DFT results

[DFT (r2SCAN)] orthorhombic Sc4ON3 [Cmmm]: cell volume V = 179.8 Å³, number of atoms in the cell = 16, volume per atom = 11.24 Å³
[DFT-PBEsol] tetragonal Zn2PCl [I-42d]: cell volume V (16 atoms) = 341.4 Å³
[DFT-PBEsol] trigonal MoVRuC [P-3m1]: cell volume V (Z = 2) = 94.96 Å³
[PET-OMAD-S (machine-learned potential)] trigonal SnSi5C4Ge2 [P3m1]: cell volume V = 171.0 Å³, number of atoms in the cell = 12, volume per atom = 14.25 Å³